Fe2O(BO3) (Pmc2_1, No. 26) / r²SCAN+U / slope of Eg versus pressure 2.8 meV/GPa / theoretical band gap volume deformation potential -0.45 eV / theoretical volume deformation potential of the minimum direct band gap -0.49 eV / log-log slope of magnetic moment versus volume 0.04 / B 161 GPa
BaZn2(PO4)2 (P21/c) / DFT (r2SCAN) / slope of Eg versus pressure 53.8 meV/GPa / theoretical band gap volume deformation potential -3.25 eV / theoretical volume deformation potential of the minimum direct band gap -3.28 eV / B 60.5 GPa
Bi(NO3)3 (P2_1/c, No. 14) / r²SCAN+rVV10 / slope of Eg versus pressure -29.1 meV/GPa / theoretical band gap volume deformation potential 0.62 eV / theoretical volume deformation potential of the minimum direct band gap 0.60 eV / B 21.3 GPa
C6H4CuN6O2 (P2_1/m, No. 11) / r²SCAN+rVV10 / slope of Eg versus pressure 52.0 meV/GPa / theoretical band gap volume deformation potential -1.05 eV / theoretical volume deformation potential of the minimum direct band gap -0.85 eV / log-log slope of magnetic moment versus volume 0.03 / B 20.2 GPa
Rb2TlAs (P2_1/m, No. 11) / r²SCAN+rVV10 / slope of Eg versus pressure 31.3 meV/GPa / theoretical band gap volume deformation potential -0.51 eV / theoretical volume deformation potential of the minimum direct band gap -0.52 eV / B 16.3 GPa
La2ScAlS6 (P2_1/c, No. 14) / DFT (r2SCAN) / slope of Eg versus pressure 15.6 meV/GPa / theoretical band gap volume deformation potential -1.29 eV / theoretical volume deformation potential of the minimum direct band gap -1.29 eV / B 82.9 GPa
Zr4O5N2 (P1, No. 1) / DFT (r2SCAN) / slope of Eg versus pressure -2.6 meV/GPa / theoretical band gap volume deformation potential 0.58 eV / theoretical volume deformation potential of the minimum direct band gap -0.02 eV / B 224 GPa
C18H30O24Zn3 (C2) / r²SCAN+rVV10 / slope of Eg versus pressure -87.8 meV/GPa / theoretical band gap volume deformation potential 2.92 eV / theoretical volume deformation potential of the minimum direct band gap 2.60 eV / B 33.3 GPa
GaMoO4F (P4/nmm, No. 129) / DFT (r2SCAN) / slope of Eg versus pressure 8.3 meV/GPa / theoretical band gap volume deformation potential -0.86 eV / theoretical volume deformation potential of the minimum direct band gap -0.93 eV / B 104 GPa
Ti2CoRhBi2 (Pm, No. 6) / DFT (r2SCAN) / slope of Eg versus pressure 3.5 meV/GPa / theoretical band gap volume deformation potential -0.48 eV / theoretical volume deformation potential of the minimum direct band gap -0.62 eV / B 136 GPa
HgC4N2H4Cl2 (C2/m, No. 12) / r²SCAN+rVV10 / slope of Eg versus pressure -132 meV/GPa / theoretical band gap volume deformation potential 2.73 eV / theoretical volume deformation potential of the minimum direct band gap 2.00 eV / B 20.7 GPa
NbP2O7 (P21) / DFT (r2SCAN) / slope of Eg versus pressure 17.5 meV/GPa / theoretical band gap volume deformation potential -0.82 eV / theoretical volume deformation potential of the minimum direct band gap -0.82 eV / log-log slope of magnetic moment versus volume 0.04 / B 47.0 GPa
CaMnTe2 (P-3m1, No. 164) / r²SCAN+rVV10 / slope of Eg versus pressure -57.2 meV/GPa / theoretical band gap volume deformation potential 2.76 eV / theoretical volume deformation potential of the minimum direct band gap 2.55 eV / log-log slope of magnetic moment versus volume 0.14 / B 48.3 GPa
Ca3LaCr2Ti2O12 (P1, No. 1) / r²SCAN+U / slope of Eg versus pressure -10.6 meV/GPa / theoretical band gap volume deformation potential 2.01 eV / log-log slope of magnetic moment versus volume 0.30 / B 190 GPa
Y2GeBr2 (R-3m, No. 166) / r²SCAN+rVV10 / slope of Eg versus pressure -65.0 meV/GPa / theoretical band gap volume deformation potential 1.67 eV / theoretical volume deformation potential of the minimum direct band gap 1.05 eV / B 25.8 GPa
MgFe2F6 (Pnnm) / r²SCAN+U / slope of Eg versus pressure 9.7 meV/GPa / theoretical band gap volume deformation potential -0.56 eV / theoretical volume deformation potential of the minimum direct band gap -0.52 eV / log-log slope of magnetic moment versus volume 0.02 / B 57.5 GPa